Ca4PNBr2 [P2/m] by r2SCAN meta-GGA => E above hull 63 meV per atom, atomization energy per atom 4.06 eV per atom, density ρ 3.19 g cm⁻³
KAuO [I4/mmm] by r2SCAN meta-GGA => E above hull 0.0 meV per atom, atomization energy per atom 3.33 eV per atom, density ρ 6.44 g cm⁻³, ΔE_f with SOC -0.953 eV per atom
NH4B11O16(OH)2 [C2/c] by r2SCAN+rVV10 => E above hull 13 meV per atom, atomization energy per atom 6.04 eV per atom, density ρ 1.98 g cm⁻³
Nd3Ga5O12 [Ia-3d] by r2SCAN meta-GGA (remark: 4f levels left out) => E above hull 0.0 meV per atom, density ρ 6.57 g cm⁻³; vs measured: density = 6.614 g/cm³ (garnet, cubic, 293 K, X-ray)
ordered Cs0.5Rb2.5O [Amm2] by r2SCAN+rVV10 => E above hull 13 meV per atom, atomization energy per atom 2.18 eV per atom, density ρ 2.31 g cm⁻³
Fr2KLaI6 [Fm-3m] by r2SCAN+rVV10 => E above hull 53 meV per atom, density ρ 4.40 g cm⁻³, ΔE_f with SOC -1.695 eV per atom
C13H8Br2O [Ccc2] by r2SCAN+rVV10 => E above hull 218 meV per atom, atomization energy per atom 5.23 eV per atom, density ρ 2.03 g cm⁻³
AuCrGeS3 [Cmcm] by r2SCAN meta-GGA => E above hull 96 meV per atom, atomization energy per atom 3.78 eV per atom, density ρ 6.03 g cm⁻³, ΔE_f with SOC -0.505 eV per atom
C7H7Cl2NO2S [P-1] by r2SCAN+rVV10 => E above hull 289 meV per atom, atomization energy per atom 4.59 eV per atom, density ρ 1.80 g cm⁻³
CsLiTlI3 [Cmcm] by r2SCAN+rVV10 => E above hull 27 meV per atom, atomization energy per atom 2.79 eV per atom, density ρ 4.73 g cm⁻³, ΔE_f with SOC -1.234 eV per atom
La6N3S4Br [Pnma] by r2SCAN meta-GGA => E above hull 0.0 meV per atom, atomization energy per atom 5.88 eV per atom, density ρ 5.36 g cm⁻³
C4H6N2O7SSr [P-1] by r2SCAN+rVV10 => E above hull 139 meV per atom, atomization energy per atom 4.84 eV per atom, density ρ 2.30 g cm⁻³